r2SCAN predicts that Co2AgSe4 [Fd-3m] has an ωp of 2.65 eV, a r.m.s. Fermi speed of 3.36 ×10⁵ m/s and a product of electrical resistivity ρ and carrier mean free path λ of 24.5 ×10⁻¹⁶ Ω m².

r2SCAN predicts that Sc2GeSe [Pmmn] has an ωp of 2.11 eV, a r.m.s. Fermi speed of 5.04 ×10⁵ m/s, a product of electrical resistivity ρ and carrier mean free path λ of 58.3 ×10⁻¹⁶ Ω m², a smallest principal plasma frequency of 1.87 eV, a ħω_p (max) of 2.24 eV and a best-axis ρλ of 53.7 ×10⁻¹⁶ Ω m².

r2SCAN gives NiHfSi3 [Cmmm] an ωp of 3.32 eV, a r.m.s. Fermi speed of 5.94 ×10⁵ m/s, a product of electrical resistivity ρ and carrier mean free path λ of 28.4 ×10⁻¹⁶ Ω m², a smallest principal plasma frequency of 2.24 eV, a ħω_p (max) of 3.86 eV and a best-axis ρλ of 21.6 ×10⁻¹⁶ Ω m².

r2SCAN predicts that NpMn2Li3Se6 [C2/m] has an ωp of 1.14 eV, a r.m.s. Fermi speed of 1.59 ×10⁵ m/s, a product of electrical resistivity ρ and carrier mean free path λ of 65.8 ×10⁻¹⁶ Ω m², a smallest principal plasma frequency of 0.98 eV, a ħω_p (max) of 1.33 eV and a best-axis ρλ of 51.2 ×10⁻¹⁶ Ω m².

r2SCAN+rVV10 predicts that rocksalt cadmium(II) telluride has an ωp of 3.33 eV, a r.m.s. Fermi speed of 5.05 ×10⁵ m/s and a product of electrical resistivity ρ and carrier mean free path λ of 26.8 ×10⁻¹⁶ Ω m².

r2SCAN gives MgCa2SbO6 [P2_1/c] an ωp of 0.64 eV, a r.m.s. Fermi speed of 0.72 ×10⁵ m/s, a product of electrical resistivity ρ and carrier mean free path λ of 94.7 ×10⁻¹⁶ Ω m², a smallest principal plasma frequency of 0.59 eV, a ħω_p (max) of 0.73 eV and a best-axis ρλ of 83.7 ×10⁻¹⁶ Ω m².

r2SCAN gives manganese aluminium boride [P4/mbm] an ωp of 1.32 eV, a r.m.s. Fermi speed of 1.91 ×10⁵ m/s, a product of electrical resistivity ρ and carrier mean free path λ of 60.2 ×10⁻¹⁶ Ω m², a smallest principal plasma frequency of 1.07 eV, a ħω_p (max) of 1.72 eV and a best-axis ρλ of 38.2 ×10⁻¹⁶ Ω m².

r2SCAN predicts that Y12Cu5Bi [Immm] has an ωp of 1.44 eV, a r.m.s. Fermi speed of 1.55 ×10⁵ m/s, a product of electrical resistivity ρ and carrier mean free path λ of 41.0 ×10⁻¹⁶ Ω m², a smallest principal plasma frequency of 1.35 eV, a ħω_p (max) of 1.53 eV and a best-axis ρλ of 38.2 ×10⁻¹⁶ Ω m².

r2SCAN predicts that Y6SbAs2P3 [C2/m] has an ωp of 1.74 eV, a r.m.s. Fermi speed of 5.50 ×10⁵ m/s, a product of electrical resistivity ρ and carrier mean free path λ of 93.3 ×10⁻¹⁶ Ω m², a smallest principal plasma frequency of 1.64 eV, a ħω_p (max) of 1.87 eV and a best-axis ρλ of 77.8 ×10⁻¹⁶ Ω m².

r2SCAN predicts that Al5PtFe4 [P4/mmm] has an ωp of 3.41 eV, a r.m.s. Fermi speed of 3.56 ×10⁵ m/s, a product of electrical resistivity ρ and carrier mean free path λ of 16.4 ×10⁻¹⁶ Ω m², a smallest principal plasma frequency of 2.07 eV, a ħω_p (max) of 3.91 eV and a best-axis ρλ of 12.3 ×10⁻¹⁶ Ω m².

r2SCAN gives Ru3Ta2La [P4/mmm] an ωp of 4.50 eV, a r.m.s. Fermi speed of 4.75 ×10⁵ m/s, a product of electrical resistivity ρ and carrier mean free path λ of 12.8 ×10⁻¹⁶ Ω m², a smallest principal plasma frequency of 4.14 eV, a ħω_p (max) of 4.67 eV and a best-axis ρλ of 12.5 ×10⁻¹⁶ Ω m².

r2SCAN gives InPdRhCa [F-43m] an ωp of 4.64 eV, a r.m.s. Fermi speed of 5.11 ×10⁵ m/s and a product of electrical resistivity ρ and carrier mean free path λ of 13.6 ×10⁻¹⁶ Ω m².